Crystal  Space group  Functional  Free-carrier plasma frequency [eV]  Root-mean-square Fermi velocity [×10⁶ m/s]  ħω_ln [meV]  ħω̄_2 [meV]  EPC constant λ × second moment of the phonon energy ⟨ω²⟩ [meV²]  λ-weighted median phonon energy [meV]
Nb2Ge  I4/mcm  r2SCAN  3.3  0.33  16  19  250  16